Simulation summary

rock-salt BaO in Fm-3m by PET-OMAD-S (machine-learned potential) => unit-cell volume 167.3 Å³, number of atoms in the cell 8